{"formula": "Sc3CNS", "sg": "P-3m1", "xc": "r2SCAN meta-GGA", "heat of formation [eV atom⁻¹]": -1.64}
{"formula": "UNb₃", "sg": "P4/nmm", "xc": "r2SCAN meta-GGA", "ρ [g/cc]": 11.54, "decomposition energy (negative if stable) [meV atom⁻¹]": 61, "cohesive energy per atom [eV atom⁻¹]": 6.13, "D(EF) [per eV per atom]": 1.50}
{"formula": "CuPd(110) on MoO3(100) (molybdite structure)", "xc": "r²SCAN+rVV10", "remark": "this method failed a lab check: a work of adhesion's change between two substrates", "interfacial work of separation [J m⁻²]": 0.82, "metal–substrate work of adhesion Wa (not exceeding 2σ_metal) [J m⁻²]": 0.82, "contact angle [degrees]": 125}
{"formula": "CsTl₂MoCl₆", "sg": "P2₁/c", "xc": "r²SCAN+U+rVV10", "normalized first moment of the occupied Mo 4d projected density of states about the VBM [eV]": -2.88, "occupation n_3p per Cl atom": 5.5, "normalized first moment of the occupied Cl 3p projected density of states about the VBM [eV]": -2.57}
{"formula": "OsTlBr₆", "sg": "R3̄m", "case": "ε = +1.5% along [112̄0], all other strain components zero", "xc": "HSE06 hybrid DFT", "maximum site-projected spin moment [μ_B]": 2.124}
{"formula": "Zr9Ni2P4", "sg": "P4/mbm", "xc": "r2SCAN meta-GGA", "absorptive part of the interband relative permittivity at 3 eV": 13, "absorptive part of the interband relative permittivity at 5 eV": 10}
{"formula": "Cs₂Sc₂TiS₆", "sg": "C2/m", "xc": "r²SCAN+rVV10", "Ti–S nearest-neighbor distance [angstrom]": 2.46, "Sc–S nearest-neighbor distance [angstrom]": 2.58, "Cs–S nearest-neighbor distance [angstrom]": 3.39}
{"formula": "C₁₄H₂₀N₂O₃S", "sg": "P1̄", "xc": "r²SCAN+rVV10", "occupation n_2p per C atom": 2.9, "normalized first moment of the occupied C 2p projected density of states about the VBM [eV]": -4.89, "occupation n_1s per H atom": 0.6, "normalized first moment of the occupied H 1s projected density of states about the VBM [eV]": -5.11, "occupation n_2p per O atom": 4.7, "normalized first moment of the occupied O 2p projected density of states about the VBM [eV]": -4.16}